First-principles data

When monoclinic Au3PSSe3 (Cm) is calculated with PET-OMat-S (machine-learned potential), the cell volume (Z = 2) is 401.5 Å³.

When HgBeSe2 (I-42d) is calculated with r²SCANh, the cell volume is 355.7 Å³, the number of formula units Z is 4 and the volume per atom is 22.23 Å³.